{"formula": "C1 Mn2 Si1", "sg": "P6_3/mmc", "case": "j: 0.48, double counting: fixed, bands: pbesol, kelvin: 600", "xc": "PBEsol+DMFT at 600 K with J = 0.48 eV and a fixed double counting", "magnetic-ion PDOS normalized to the total DOS at the poorer DMFT gap edge (0 when the gap is absent or determined by a wide band) [%]": 0.00}
{"formula": "B1 Li1 Si2", "sg": "P4_2/nmc", "case": "holes", "xc": "r2SCAN + spin-orbit coupling", "300 K Seebeck coefficient when doped to 1e+18 carriers per cubic centimeter [uV/K]": 330, "300 K Seebeck coefficient when doped to 1e+19 carriers per cubic centimeter [uV/K]": 149, "300 K Seebeck coefficient when doped to 1e+20 carriers per cubic centimeter [uV/K]": 45, "300 K Seebeck coefficient when doped to 1e+21 carriers per cubic centimeter [uV/K]": 72}
{"formula": "La5Ag4", "sg": "C2/m", "xc": "r2SCAN", "partial DOS of La 5d states at EF per eV and La atom": 1.24, "partial DOS of La 4f states at EF per eV and La atom": 0.13, "partial DOS of Ag 4d states at EF per eV and Ag atom": 0.040}
{"formula": "Ba5 Sb1 Si2", "sg": "I4/mcm", "case": "121Sb Mössbauer effect", "xc": "r2SCAN", "Sb IS vs. InSb [mm/s]": 1.19, "e²qQ for Sb [mm/s]": -3.29, "zz component of the Sb electric-field-gradient tensor in its principal axis system [×10²¹ V/m²]": 7.50, "Sb quadrupolar asymmetry parameter ηQ": 0.00}
{"formula": "Cu1 Pt1 Ta1", "sg": "P-6m2", "xc": "r2SCAN", "Ta 5d orbital occupancy per atom": 4.1, "Ta 5d-band center vs. EF (occupied states) [eV]": -2.63, "Pt 5d orbital occupancy per atom": 8.9, "Pt 5d-band center vs. EF (occupied states) [eV]": -4.02, "Cu 3d orbital occupancy per atom": 9.7, "Cu 3d-band center vs. EF (occupied states) [eV]": -3.03}
{"formula": "Hg1 S2 Sn1", "sg": "P-3m1", "case": "(11-20) surface plane, t_film = 3.6 Å", "xc": "r2SCAN", "E_surf [J/m2]": 0.18}
{"formula": "F6 Ga1 Na1 Ni1", "sg": "P4_2nm", "xc": "r2SCAN+U", "conduction-band effective mass [m₀]": 45.00}
{"formula": "copper(I) tetrathiophosphate", "sg": "Pmn2_1", "xc": "r2SCAN shifted to the HSE06 gap", "refractive index na at 589 nm": 3.05, "refractive index nb at 589 nm": 3.06, "real part of the refractive index for E ∥ c at 589 nm": 3.08}
{"formula": "HfTiIr2Sb2", "sg": "Pm", "xc": "r2SCAN", "formation energy relative to the convex hull [meV per atom]": 8, "cohesive energy (E_coh) [eV/atom]": 6.05, "density [g/cm³]": 11.79, "DFT+SOC formation energy [eV/atom]": -0.974}
{"formula": "BaIrO4", "sg": "P-1", "xc": "r2SCAN", "compression modulus [GPa]": 66}
{"formula": "Cu1 Ga1 Rh2", "sg": "Fm-3m", "xc": "r2SCAN", "nearest-neighbour bond length d(Rh–Cu) [Å]": 2.57, "nearest-neighbour bond length d(Rh–Ga) [Å]": 2.57}
{"formula": "Cl6 Cu1 Mo1 Rb1", "sg": "C2", "xc": "r2SCAN+U+rVV10", "mean Rb Bader volume [Å³]": 28.4, "mean Cu Bader volume [Å³]": 10.6, "mean Mo Bader volume [Å³]": 14.0, "mean Cl Bader volume [Å³]": 29.9}